ilmenite zinc tin trioxide, Ag dopant on a Sn site (AgSn), 1 in every 8 substituted; vdW-DF-C09; cell spin magnetic moment 1 μ_B; maximum atom-resolved spin moment 0.313 μ_B